Computed values

delafossite CuAlO2 (R-3m) by DFT (r2SCAN) → cell volume V (hexagonal axes, 12 atoms) 118.8 Å³
C₇H₁₀O₄S₂ (Cc) by r²SCAN+rVV10 → unit-cell volume 921.8 Å³, number of formula units Z 4
Ge₃WN₄ (P1̄) by DFT (r2SCAN) → unit-cell volume (Z = 8) 849.3 Å³
magnesium bromate (Mg(BrO₃)₂) (P3̄) by DFT (r2SCAN) → volume of the conventional unit cell 127.8 Å³, number of atoms in the cell 9